{"formula": "RuAl (110) on a LaAlO3 (10−10) (rhombohedral perovskite structure) substrate", "xc": "r2SCAN+rVV10 with HSE06 band edges", "n-SBH [eV]": 1.99}
{"formula": "cubic Li3Sb (100) covered by hexagonal VB2 (10-12), lattice match 3", "xc": "r2SCAN+rVV10 with HSE06 band edges", "remark": "this method failed a lab check: a barrier's change between two metals on one substrate", "n-SBH [eV]": 0.565, "p-SBH [eV]": 0.463}
{"formula": "hexagonal WSe2 (0001) covered by cubic La (111), lattice match 2", "xc": "r2SCAN+rVV10 with HSE06 band edges", "remark": "this method failed a lab check: a barrier's change between two metals on one substrate", "n-SBH [eV]": 0.430, "p-SBH [eV]": 0.985}
{"formula": "monolayer α-In2Se3 (tetrahedral In down)/Ta (110) interface", "xc": "r2SCAN+rVV10 with HSE06 band edges", "remark": "the sheet didn't stay whole; this method failed a lab check: a barrier's change between two contacts, against spectra", "n-SBH [eV]": 0.540, "p-SBH [eV]": 0.997}
{"formula": "orthorhombic La4O4Se3 (110) covered by cubic LaTe (100)", "xc": "r2SCAN+rVV10 with HSE06 band edges", "remark": "this method failed a lab check: a barrier's change between two metals on one substrate", "n-SBH [eV]": 0.238, "p-SBH [eV]": 1.99}
{"formula": "GaSe (0001) (P-6m2) covered by cubic Cu (111), lattice match 2", "xc": "r2SCAN+rVV10 with HSE06 band edges", "remark": "this method failed a lab check: a barrier's change between two metals on one substrate", "n-SBH [eV]": 0.435, "p-SBH [eV]": 1.35, "expt.": "Cu on GaSe: Schottky barrier for holes 0.68 eV (single crystal, internal photoemission)"}
{"formula": "monolayer WS2/Ca2N interface", "xc": "r2SCAN+rVV10 with HSE06 band edges", "remark": "this method failed a lab check: a barrier's change between two contacts, against spectra", "n-SBH [eV]": 0.44, "p-SBH [eV]": 1.627}
{"formula": "Sn (100) on a Li2O (111) (antifluorite structure) substrate", "xc": "r2SCAN+rVV10 with HSE06 band edges", "n-SBH [eV]": 5.09}
{"formula": "Cu contact to BeTe (001)", "xc": "r2SCAN with HSE06 band edges", "remark": "this method failed a lab check: a barrier's change between two contacts on one III–V crystal; this method failed a lab check: a barrier's change between two nitrides or other such compounds on Si or Ge", "n-SBH [eV]": 1.77, "p-SBH [eV]": 0.64}
{"formula": "WNi4 on 3C-SiC(001)", "xc": "r2SCAN with HSE06 band edges", "remark": "this method failed its lab check", "n-SBH [eV]": 0.60, "p-SBH [eV]": 1.62}
{"formula": "Ta2B contact to InP (110)", "xc": "r2SCAN with HSE06 band edges", "remark": "this method failed its lab check", "n-SBH [eV]": 0.25, "p-SBH [eV]": 1.09}
{"formula": "I41/amd Sn(101) on Cmce P(010)", "xc": "r2SCAN+rVV10 with HSE06 band edges", "remark": "this method failed a lab check: a barrier's change between two metals on one substrate", "n-SBH [eV]": 0.214, "p-SBH [eV]": 0.179}
{"formula": "Cr3Si contact to Si (001), with segregated S", "xc": "r2SCAN with HSE06 band edges", "remark": "this method failed its lab check", "n-SBH [eV]": 0.48, "p-SBH [eV]": 0.64}
{"formula": "TaCo2Ga on AlGaN2(0001)", "xc": "r2SCAN with HSE06 band edges", "remark": "this method failed its lab check", "n-SBH [eV]": 1.18, "p-SBH [eV]": 3.01}
{"formula": "R-3m Ti5Al2C3(0001) on I41/amd TiO2(112)", "xc": "r2SCAN+rVV10 with HSE06 band edges", "remark": "this method failed a lab check: a barrier's change between two metals on one substrate", "n-SBH [eV]": 0.17, "p-SBH [eV]": 3.42}
{"formula": "Pd (001) on an Y2O3 (110) (bixbyite structure) substrate", "xc": "r2SCAN+rVV10 with HSE06 band edges", "n-SBH [eV]": 2.84}